First-principles data

Ac2 Mg1 Np1 S6 in P2_1/c by r²SCAN+rVV10 -> formation energy relative to the convex hull 52 meV per atom, cohesive energy (E_coh) 5.47 eV atom⁻¹, calculated density 6.05 g/cm^3, formation energy with SOC -2.180 eV atom⁻¹
As1 Cs3 O4 in Pnma by DFT (r2SCAN) -> effective electron mass in the c direction 0.45 m₀, electron effective mass along the b axis 0.45 m₀, conduction-band effective mass along a 0.46 m₀
Mg2 Pd1 Pt1 Si4 Sr2 in C222, (100)-plane biaxial strain: +1.5% by DFT-PBEsol -> density of states within about 0.2 eV of the Fermi energy 0.324 states/eV per atom, strain energy 4.567 meV per atom, ⟨σ_∥⟩ (tension positive) 2.568 GPa
P2 Pt1 Si3 in P1, conduction-band electrons by r²SCAN+SOC (remark: The undoped crystal's own electrons and holes change the coefficient by 10 μV/K or more up to 10¹⁸ per cm³ at 900 K, and the second set's often at heavier doping and lower temperature too. Those values hang on the gap, and on giving electrons and holes the same relaxation time. r2SCAN usually makes a gap too narrow. HSE06 gives these bands a gap of 1.00 eV) -> (S²σ/τ)_max at T = 300 K 14 ×10¹⁰ W/(m K² s)
As3 Ge1 Se4 Y8 in R-3m by DFT (r2SCAN) -> Y 4d projected DOS at the Fermi level (states/eV per Y atom) 0.50, Ge 4s projected DOS at the Fermi level (states/eV per Ge atom) 0.002, Ge 4p projected DOS at the Fermi level (states/eV per Ge atom) 0.10, As 4s projected DOS at the Fermi level (states/eV per As atom) 0.003, As 4p projected DOS at the Fermi level (states/eV per As atom) 0.070, Se 4p projected DOS at the Fermi level (states/eV per Se atom) 0.067
non-crystalline Ge27Ag20Ga19Se34 by r²SCAN with HSE06's shift (remark: a learned potential made the glass) -> index of refraction (n) for 1550 nm light 4.497
TiFePtGa in F-43m by DFT (r2SCAN) -> reflectance at 450 nm 54 %, reflectance at 550 nm 48 %, reflectance at 633 nm 48 %, reflectance at 650 nm 49 %
half-Heusler TaCoSn in F-43m, Ta vacancy by r²SCAN with HSE06 band edges -> number of unpaired electrons (q = -1) 2, number of unpaired electrons (q = -2) 3, number of unpaired electrons (q = -3) 2
Hg4 Mg1 S5 in I-4m2, conduction-band electrons by r²SCAN+SOC (remark: The undoped crystal's own electrons and holes change the coefficient by 10 μV/K or more up to 10¹⁸ per cm³ at 600 K and up to 10¹⁸ at 900 K, and the second set's often at heavier doping and lower temperature too. Those values hang on the gap, and on giving electrons and holes the same relaxation time. r2SCAN usually makes a gap too narrow) -> Seebeck coefficient α for a doping density of 1e+18/cm³ at 600 K -249 μV/K, Seebeck coefficient α for a doping density of 1e+19/cm³ at 600 K -117 μV/K, Seebeck coefficient α for a doping density of 1e+20/cm³ at 600 K -42 μV/K
Ce1 La2 Na3 Te6 in C2/m by r²SCAN+rVV10 -> magnetic moment per atom 0.00 μB per atom
LaRh6Sn4 in P-6m2 by DFT (r2SCAN) -> single-crystal elastic constant C11 220 GPa, single-crystal elastic constant C12 129 GPa, single-crystal elastic constant C13 126 GPa, single-crystal elastic constant C33 214 GPa, single-crystal elastic constant C44 67.2 GPa
W3Mo5 in Im-3m by DFT (r2SCAN) -> calculated density 13.60 g/cm^3, average distance from each atom to its closest neighbor 2.734 angstrom, unit-cell parameter a 6.315 angstrom, mean bond length between the W site and its 8 nearest neighbours 2.734 angstrom